Computed values

According to TASK, Zn3Ta2O8 (C2/c) has a theoretical excess of the least direct gap over the band gap in TASK of 0.03 eV.